DFT results

ZrMoO4 (space group I4_1/amd, No. 141) by r2SCAN+U => E_f -2.9 eV/atom
MgPd3In2 (space group P-3m1, No. 164) by DFT (r2SCAN) => E_f -0.7 eV/atom
zinc metatitanate (ZnTiO3) (space group Cmc2_1, No. 36) by MACE-MPA-0 (machine-learned potential) => E_f -2.5 eV/atom; vs experiment: ZnTiO3 (R-3): formation enthalpy -309.1 kcal/mol (298 K)
SrCu2O2 (space group I4_1/amd, No. 141) by DFT (PBEsol) => E_f -1.4 eV/atom
CoMnTe6 (space group R-3, No. 148) by DFT (r2SCAN) => E_f -0.1 eV/atom
Rb3IrF6 (space group C2/m, No. 12) by DFT (r2SCAN) => E_f -2.5 eV/atom
Ag2NiAl4 (space group R-3m, No. 166) by DFT (PBEsol) => E_f -0.2 eV/atom
Nd5CuBi3 (space group P6_3/mcm, No. 193) by r2SCAN+rVV10 => E_f -0.9 eV/atom
K2GeBr4 (space group I4/mmm, No. 139) by hybrid DFT (HSE06) => E_f -1.3 eV/atom
ZrTiInN (space group P-3m1, No. 164) by DFT (r2SCAN) => E_f -1.2 eV/atom
BaMgCu2 (space group P6_3/mmc, No. 194) by DFT (r2SCAN) => E_f 0.0 eV/atom
Na2AgNbO4 (space group I-42m, No. 121) by DFT (r2SCAN) => E_f -2.0 eV/atom